Calculated properties

| Compound | Space group | System | Functional | Remark | Result |
|---|---|---|---|---|---|
| K₂HgSiTe₄ | I4̄2m | uniaxial [001] strain of +0.75% | r2SCAN | - | energy relative to the unstrained cell 0.284 meV/atom; uniaxial stress, positive in tension 0.383 GPa |
| Ge₂TaO₆ | P2₁/c | - | r2SCAN | - | volume 10.9 Å³ per atom |
| Sn₆Te₃Se₂S | C2/m | - | r2SCAN+rVV10 | - | absorption of a small sphere in water (400 to 700 nm) 8.4 μm²/μm³; absorption of a small sphere in water (700 to 1350 nm) 1.7 μm²/μm³ |
| VO₂ | Pca2₁ | - | r2SCAN+U | - | effective density of valence states at 300 K 1.4e+20 per cm³; distance to the next valence band of its spin 0.09 eV; distance to the valence top of the other spin 1.50 eV |
| Al2STe2 | Imm2 | - | OFR2 | - | volume 28.5 Å³ per atom |
| Ca₅AuPb₄ | P4/mmm | - | r2SCAN | - | mean Bader basin volume (Ca) 15.4 Å³; mean Bader basin volume (Au) 34.7 Å³; mean Bader basin volume (Pb) 42.8 Å³ |
| RhH₂Cl₆ | C2/c | - | r2SCAN+rVV10 | - | nearest neighbours (H–Cl) 1.30 Å; nearest neighbours (Rh–Cl) 2.25 Å |
| RaPdO₂ | Cmcm | - | r2SCAN | - | mean Bader basin volume (Ra) 28.5 Å³; mean Bader basin volume (Pd) 18.1 Å³; mean Bader basin volume (O) 14.0 Å³ |
| ZrTa₂WC₄(112̄0) slab | R3m | 6.3 Å slab | MACE-MPA-0 (machine-learned potential) | - | surface energy 2.58 J/m² |
| LuFe₂ | P6₃/mmc | - | r2SCAN | - | resistivity times mean free path along worst axis 21.8 ×10⁻¹⁶ Ω m²; spin polarisation of current 48 % |
| BaZnIn₆ | P4/mmm | V_In⁰ (next to 5 In), calculated in a cell of 32 atoms | HSE12s | - | density of states within about 0.4 eV of the Fermi level 0.277 states/eV per atom |
| MoRu₃Al₂(110) slab | P4/mmm | 8.4 Å slab | OFR2 | doubtful: it includes the strain energy of another functional's geometry | surface energy 2.56 J/m² |
| ScMoB₄ | Immm | - | r2SCAN | - | volume 9.1 Å³ per atom |
| BaPt₂Ge₂ | Cmcm | - | r2SCAN | - | interband ε2 (3 eV) 11; interband ε2 (5 eV) 6.0 |
| LaAcO₂Te | Cmcm | - | HSE06 | - | energy of formation -3.16 eV per atom |
| SrCd3(CO3)4 | R32 | - | r2SCAN shifted to the HSE06 gap | - | refractive index at 589 nm (across c) 1.76; refractive index at 589 nm (along c) 1.58 |